{"compound": "tetragonal LiIr2Zn4", "space_group": "I4/mmm", "method": "r2SCAN", "volume of the unit cell [Å³]": 207.3, "number of atoms in the cell": 14, "volume per atom [Å³]": 14.81}
{"compound": "orthorhombic La2AgCu", "space_group": "Amm2", "method": "MS1", "volume of the unit cell [Å³]": 212.7, "number of atoms in the cell": 8, "volume per atom [Å³]": 26.58}
{"compound": "PbBi2S4", "space_group": "R-3m", "method": "LDA", "volume of the unit cell (hexagonal axes, Z = 3) [Å³]": 520.1}
{"compound": "anti-Th3P4-type La4Bi3", "method": "vdW-DF-C09", "volume of the unit cell [Å³]": 934.1, "number of atoms in the cell": 28}
{"compound": "trigonal PdHfSe2", "space_group": "P-3m1", "method": "r2SCAN+rVV10", "volume of the unit cell [Å³]": 77.80, "number of atoms in the cell": 4}
{"compound": "tetragonal CsAuI3", "method": "r2SCAN", "volume of the unit cell (20 atoms) [Å³]": 856.9, "volume per atom [Å³]": 42.85}
{"compound": "orthorhombic K2TiO2S", "space_group": "Cmcm", "method": "r2SCAN+rVV10", "volume of the unit cell [Å³]": 445.9, "number of atoms in the cell": 24, "volume per atom [Å³]": 18.58}
{"compound": "rhombohedral Cd3ZnS2Te2", "space_group": "R3m", "method": "PET-MAD-S 1.6 (machine-learned potential)", "volume of the unit cell (hexagonal axes) [Å³]": 681.8, "number of formula units Z": 3}
{"compound": "rhombohedral In4GaN2Sb3", "space_group": "R3m", "method": "PET-OMat-S (machine-learned potential)", "volume of the unit cell (hexagonal axes, Z = 3) [Å³]": 782.2, "volume per atom [Å³]": 26.07}
{"compound": "trigonal RbAg2SbS4", "space_group": "P3_221", "method": "BEEF-vdW", "remark": "it relaxed far from the starting structure", "volume of the unit cell [Å³]": 703.2, "number of formula units Z": 3}
{"compound": "orthorhombic manganese phosphide", "space_group": "Pnma", "method": "PBEsol", "volume of the unit cell (Z = 4) [Å³]": 91.62}
{"compound": "monoclinic YIn5O9", "space_group": "Cm", "method": "r2SCAN", "volume of the unit cell (Z = 2) [Å³]": 377.4, "volume per atom [Å³]": 12.58}
{"compound": "trigonal AuNiIn2", "space_group": "P3m1", "method": "PBEsol", "volume of the unit cell [Å³]": 75.52, "number of formula units Z": 1}
{"compound": "orthorhombic silver zinc tin sulfide", "space_group": "Ama2", "method": "SevenNet-l3i5 (machine-learned potential)", "volume of the unit cell (32 atoms) [Å³]": 761.6}
{"compound": "NaCdF3", "space_group": "Pm-3m", "method": "MS-B86bl", "volume of the unit cell (5 atoms) [Å³]": 87.89}
{"compound": "tetragonal HfTiIn", "space_group": "P4/nmm", "method": "PBEsol", "volume of the unit cell (Z = 2) [Å³]": 124.5, "volume per atom [Å³]": 20.74}